First-principles data

[r²SCAN] CuAg₅ (P4/mmm, no. 123) (remark: metallic, and in good metals electrons carry most of the heat): electronic thermal conductivity by Wiedemann Franz at 300 K = 320 W/(m K), minimum lattice thermal conductivity = 0.63 W/(m K)